Zn2InGaSb2Te2 (P1) by r²SCAN+rVV10 -> ΔEf -0.31 eV atom⁻¹
HgInAlSe4 (I-4) by r²SCAN+rVV10 -> calculated Eg^dir (with SOC) 1.27 eV
EuSnSbO6 (P312), at a temperature of 600 K by DFT-r2SCAN -> third- to second-order force ratio F3/F2 in percent at classical thermal displacements 20, % of heat-carrying phonon scattering from 4ph processes 7, percentage of κ_lat carried by phonon coherences 7
Y4Hf3O12 (P-1), Nb(Hf), lattice site 2i, frac. coords [0.49, 0.99, 0.75] by DFT-HSE06 (remark: further charges may be stable) -> (1+/0) charge transition level above the VBM 3.88 eV, donor ionization energy (1+/0) 2.23 eV, acceptor ionization energy (0/1-) 4.80 eV, (0/1-) charge transition level below the CBM 1.31 eV, (1-/3-) charge transition level above the VBM 5.39 eV, (1-/3-) charge transition level below the CBM 0.72 eV
BaAl2Te2Se2 (Cccm), at a temperature of 600 K by r²SCAN+rVV10 -> a-axis lattice thermal conductivity of a single 100 nm grain 1.0 W m-1 K-1, lattice thermal conductivity along the b axis within a single 100 nm grain 0.49 W m-1 K-1, κL ∥ c (within one 100 nm grain) 0.46 W m-1 K-1
KPF6 (R-3), +3.6% shear strain between [0001] and [11-20] by G0W0+BSE -> Eb (lowest direct exciton) 3.043 eV, energy of the first bright exciton 10.76 eV, index of refraction at 589 nm (excitons included) 1.379
ordered CuInSe0.5S1.5 (C2), Sn(In) by r²SCAN with HSE06 band edges -> (1+/0) charge transition level above the VBM 1.05 eV, donor ionization energy (1+/0) 0.03 eV
Pb2SnS3 (Amm2) by r²SCAN+rVV10 (remark: doubtful) -> hole effective mass mh* harmonically averaged over directions 0.265 m₀
Y2ScRh5B2 (P4/mbm) by DFT-r2SCAN -> calculated energy gap 0.00 eV
ScGeSbTe4 (Pnma) by DFT-r2SCAN -> volume per atom 32.1 Å^3/atom
Fe2Ni9Zn (P4/mmm) by DFT-r2SCAN -> g(EF) 0.46 per eV per atom
YScF6 (Fm-3m) by DFT-HSE06 -> calculated energy gap 9.37 eV
SrAl2As2 (R-3m), at a temperature of 600 K by r²SCAN+rVV10 -> third- to second-order force ratio F3/F2 in percent at classical thermal displacements 26, % of heat-carrying phonon scattering from 4ph processes 14, percentage of κ_lat carried by phonon coherences 2
HfVS4 (P-3m1), Ti substituting for V, 1 in 6 by HSE06+D3(BJ) -> near-Fermi-level density of states (DOS, window half-width ≈ 0.4 eV) 0.051 states/eV per atom, spin polarisation in the vicinity of the Fermi level 57.61 %, total spin moment per cell 5.003 μ_B, maximum spin magnetic moment on a single atom 1.161 μ_B
non-crystalline Sn22Ga11.6Zn2.5O63.9 by r²SCAN+rVV10 (remark: a learned potential made the glass) -> k_min(300 K) in the Cahill-Pohl model 1.0 W m-1 K-1, Cahill minimum lattice thermal conductivity κ_min at high temperature 1.2 W m-1 K-1, longitudinal sound velocity 5.49 km/s, transverse speed of sound 2.83 km/s
ordered BaS0.25Se0.75 (Cmmm), (100) plane strained biaxially by +2.4% by DFT-r2SCAN (remark: without LO-TO splitting) -> top zone-centre optical mode 173 1/cm
La2Nb2O5Se2 (I4/mmm) by DFT-r2SCAN -> elastic stiffness constant C11 244 GPa, elastic stiffness constant C12 99.4 GPa, elastic stiffness constant C13 60.3 GPa, elastic stiffness constant C33 132 GPa, elastic stiffness constant C44 32.4 GPa, elastic stiffness constant C66 81.2 GPa
CrWPt6 (P-6m2) by DFT-PBEsol -> lowest Γ-point phonon frequency excluding acoustic modes (imaginary reported as negative) 61.13 1/cm
La2InGe (P4/mmm) by DFT-PBEsol -> lowest Γ-point phonon frequency excluding acoustic modes (imaginary reported as negative) 66.39 1/cm
VFe2Zn (Fm-3m) by DFT-r2SCAN -> net spin moment 0.89 Bohr magnetons per atom
AgCuZnSnTe4 (I-4), Cr(Sn), in the growth limit that most favours this defect by r²SCAN+rVV10 with HSE06 band edges -> formation energy with the Fermi level at midgap 1.22 eV
HfV2SiC4 (P3m1) by AM05 (remark: doubtful: it includes the strain energy of another functional's geometry) -> ΔEf 0.04 eV atom⁻¹
Be2AlO2N (R3m) by DFT-HSE06 -> calculated energy gap 6.87 eV
4H-silicon carbide, (C(Si)–N(i)) defect complex by DFT-r2SCAN (remark: C_Si–N_i(+1) can rearrange into a lower defect; the host may rearrange around C_Si–N_i(+1); C_Si–N_i(0) can rearrange into a lower defect; C_Si–N_i can rearrange into a lower defect) -> (1+/0) charge transition level above the VBM 1.14 eV
Sc3Mg12Zr (P4/mmm) by DFT-r2SCAN -> g(EF) 0.63 per eV per atom
Ca4Bi2O (001) grown on BaAgSb (10-10) by r²SCAN+rVV10 -> work of separation (WoS) 0.76 J/m^2, closest atomic contact across the interface 3.00 angstrom, interfacial dipole energy -0.78 eV
TiMoS2Te2 (P-6m2) by rev-vdW-DF2 -> near-Fermi-level density of states (DOS, window half-width ≈ 0.4 eV) 0.632 states/eV per atom, spin polarisation in the vicinity of the Fermi level 8.68 %, maximum spin magnetic moment on a single atom 0.176 μ_B
MnCuZn6 (P4/mmm) by DFT-r2SCAN -> near-Fermi-level density of states (DOS, window half-width ≈ 0.4 eV) 0.287 states/eV per atom, spin polarisation in the vicinity of the Fermi level -31.91 %, maximum spin magnetic moment on a single atom 3.694 μ_B
ScZrNiSi2 (C2/m) by DFT-r2SCAN -> mean Sc Bader volume 10.6 Å3, mean Zr Bader volume 15.6 Å3, mean Ni Bader volume 15.2 Å3, mean Si Bader volume 19.3 Å3
Al2O2(CO3) (P-1) by r²SCAN+rVV10 -> volume per atom 10.1 Å^3/atom
ScNiIrAl (F-43m) by DFT-r2SCAN -> reflectivity (450 nm) 37 %, reflectivity (550 nm) 37 %, reflectivity (633 nm) 45 %, reflectivity (650 nm) 48 %
SrSiBH (P3m1), elements: metals by DFT-r2SCAN -> minimum site-exchange energy of two unlike atoms 0.96 eV